Calculations on CaCu2Au4 (I4/mmm) with DFT-r2SCAN yield a field gradient Vzz (Ca) of 1.01 ×10²¹ V/m², a field gradient's asymmetry (Ca) of 0.00, a quadrupole coupling size (Ca) of 1.00 MHz, a highest NQR line (Ca) of 0.214 MHz, a field gradient Vzz (Cu) of -0.43 ×10²¹ V/m² and a field gradient's asymmetry (Cu) of 0.00.
With r²SCAN+U, we obtain for SrVO$_3$ (P$\bar{1}$, No. 2) (T = 600 K) a lattice thermal conductivity (a) of 1.9 W/(m K), a lattice thermal conductivity (b) of 1.3 W/(m K) and a lattice thermal conductivity (c) of 1.3 W/(m K).
With r²SCAN+rVV10, we obtain for Sr$_2$ZnBiP (P2$_1$/m, No. 11) an elastic constant (C46) of -0.5 GPa.
Calculations on BaYbCdSb$_2$ (Cmc2$_1$, No. 36) with DFT-HSE06 yield a theoretical least direct gap of 0.70 eV, a theoretical band gap with spin-orbit coupling of 0.20 eV and a theoretical least direct gap with spin-orbit coupling of 0.53 eV.
With DFT-r2SCAN, we obtain for VWAgPt (Pmmm, No. 47) a lowest optical phonon at the zone centre (negative if imaginary) of 74.26 cm⁻¹.
Calculations on the β-AlGaO$_3$/β-(Al$_{0.75}$In$_{0.25}$)$_2$O$_3$ heterojunction on a (001) β-AlGaO$_3$ substrate with a dielectric-dependent hybrid with spin–orbit coupling (remark: this method failed a lab check: barrier for holes) yield a hole barrier from the first layer into the second of 0.015 eV.
With DFT-r2SCAN, we obtain for BaAg$_2$ZnF$_8$ (P$\bar{1}$, No. 2) an elastic constant (C24) of -8.9 GPa, an elastic constant (C25) of -0.8 GPa, an elastic constant (C26) of -20.5 GPa, an elastic constant (C34) of -4.1 GPa, an elastic constant (C35) of -0.5 GPa and an elastic constant (C36) of -8.0 GPa.
Calculations on PdTi$_4$S$_8$ (C2/m, No. 12) with DFT-r2SCAN yield a mean Bader basin volume (Pd) of 15.7 Å³, a mean Bader basin volume (Ti) of 8.8 Å³ and a mean Bader basin volume (S) of 23.7 Å³.
Calculations on Ir2AuGa2 (P4/mbm) with DFT-r2SCAN yield a mean Bader basin volume (Ir) of 18.1 Å³, a mean Bader basin volume (Au) of 18.5 Å³ and a mean Bader basin volume (Ga) of 10.8 Å³.
With DFT-HSE06, we obtain for bismuth manganese oxynitrate (P312, No. 149) an electronic permittivity of 5.56, a refractive index of 2.36, a birefringence of 0.300, a reflectance below the gap of 0.164 and an electronic polarisability of 40.0 Å³ per formula unit.
With DFT-HSE06, we obtain for cesium sodium scandium chloride (P4/mmm, No. 123) (P4/mmm configuration, 67% heteroatomic pairs) a volume of 30 Å³ per atom.
With TASK, we obtain for BeCuGaSe$_3$(010) (Cm, No. 8) (5.7 Å thick film) a surface electron affinity of 3.7 eV.